DFT-r2SCAN run on NbPt12Sn3 (P4/mmm) finished: unit-cell volume = 258.9 Å³, number of formula units Z = 1
DFT-r2SCAN run on ThNi2Be2 (I4/mmm) finished: unit-cell volume (Z = 2) = 141.2 Å³
PET-MAD-S 1.6+D3(BJ) (machine-learned potential) run on MgTa₂Se₂S₂ (Pnnm, No. 58) finished: conventional cell volume (14 atoms) = 268.1 Å³
DFT-r2SCAN run on monoclinic Rb₂KLuF₆ finished: unit cell volume = 386.8 Å³, number of atoms in the cell = 20, volume per atom = 19.34 Å³
r²SCAN+rVV10 run on Ga₂GeTe (Pmc2₁, No. 26) finished: conventional cell volume (Z = 2) = 209.6 Å³
DFT-PBEsol run on Tl₂PtCl₄Br₂ (I4/mmm, No. 139) finished: volume of the conventional unit cell = 478.6 Å³, number of formula units Z = 2, volume per atom = 26.59 Å³
r²SCAN+U run on titanium oxide Ti₂O₃ (Immm, No. 71) finished: unit cell volume = 112.7 Å³, number of atoms in the cell = 10
PET-OMat-S+D3(BJ) (machine-learned potential) run on Ca₄As₂HBr (R3̄m, No. 166) finished: unit cell volume (hexagonal axes, Z = 3) = 578.7 Å³, volume per atom = 24.11 Å³
DFT-r2SCAN run on CeRuSn (C2/m) finished: conventional cell volume (12 atoms) = 274.6 Å³
r²SCAN+rVV10 run on potassium thallium germanide KTlGe (P6₃/mmc, No. 194) finished: unit cell volume = 194.1 Å³, number of formula units Z = 2
MACE-MPA-0 (machine-learned potential) run on HfSnGeSiO₈ (Pmmm, No. 47) finished: volume of the conventional unit cell (Z = 1) = 130.7 Å³
DFT-PBEsol run on intermetallic HfFePb (P6̄2m, No. 189) finished: conventional cell volume (Z = 3) = 165.5 Å³, volume per atom = 18.39 Å³
DFT-r2SCAN run on lithium copper titanium telluride LiCu₃TiTe₄ (P4̄3m, No. 215) finished: volume of the unit cell = 225.8 Å³, number of formula units Z = 1
DFT-r2SCAN run on Ti₈Os₄Ir₈Ge₃Si₅ (R3m, No. 160) finished: volume of the conventional unit cell (hexagonal axes) = 1267 Å³, number of formula units Z = 3
r²SCAN+D4 run on AsOBr3 (Pnma) finished: unit cell volume = 581.6 Å³, number of formula units Z = 4
DFT-r2SCAN run on beta'-Mo₉O₂₆ finished: unit cell volume = 1002 Å³, number of formula units Z = 2, volume per atom = 14.31 Å³